With DFT (r2SCAN), we obtain for InGa$_{5}$BAs$_{7}$ (R3m, #160) (+3% axial strain in the [0001] direction) a volume of 22.7 Å³/atom.
Calculations on LaOBr(001) covered by Ta$_{2}$Se(001) with r²SCAN+rVV10 yield a shortest distance across of 3.42 Å and an interface dipole of -0.0627 eV.
Calculations on HfZrCo$_{2}$Zn (Imm2, #44) (+2.25% axial strain in the [010] direction) with OFR2 yield a density of states within about 0.2 eV of the Fermi level of 0.903 states/eV per atom, an energy relative to the unstrained cell of 4.475 meV/atom and a uniaxial stress, positive in tension of 4.191 GPa.
Calculations on Heusler Rh$_{2}$MnSn with DFT (r2SCAN) yield a shear modulus of 69.1 GPa, a Young's modulus of 185 GPa, a Poisson ratio of 0.34, a density of 10.3 g/cm³, a hydrostatic bulk modulus of 187 GPa and a universal anisotropy index of 1.7.
With r²SCAN+rVV10 with HSE06 band edges, we obtain for K substituting for Ba in Ba$_{3}$SnTeS$_{4}$ (Cmcm, #63) (Wyckoff position 8f (0, 0.35, 0.02), at the chemical potential limit most favorable to the defect) (remark: further charges may be stable) a formation energy with Fermi level at valence band top (charge 0) of 0.64 eV and a formation energy with Fermi level at valence band top (charge -1) of 1.32 eV.
Calculations on ZnGa$_{5}$ (P4/mmm, #123) with DFT (r2SCAN) yield a reflectance (450 nm) of 93 %, a reflectance (550 nm) of 93 %, a reflectance (633 nm) of 93 % and a reflectance (650 nm) of 93 %.
With r²SCAN shifted to the HSE06 gap, we obtain for AgBiIn$_{4}$S$_{8}$ (R3m, #160) a calculated onset above band gap of 0.47 eV, an onset of direct absorption at 10 per μm of 2.85 eV, a direct absorption at 589 nm of 1.3 per μm and an efficiency of an ideal solar cell 0.5 μm thick by direct absorption of 12.2 %.
Calculations on interstitial H in Cd3GeTe4 (P-43m) with the study of a defect (r²SCAN, against HSE06's band edges, with one trapped carrier's self-interaction removed) yield a defect's formation energy in mid-gap, under the growth that favours it of 0.94 eV.